Compound & Space group & Method & Remark & Result \\
\hline
RhPdAl2 & P4/mmm & r2SCAN meta-GGA & - & net magnetic moment 0.00 μB/formula unit \\
cubic perovskite thallium manganese fluoride & - & PBEsol0 & not the ground state & net magnetic moment 5.0 μB/formula unit \\
Fe3Ni2 & I4/mmm & r2SCAN meta-GGA & - & net magnetic moment 9.83 μB per formula unit \\
Ac5NpN6 & C2/m & r2SCAN meta-GGA & - & net magnetic moment 3.02 μB per formula unit \\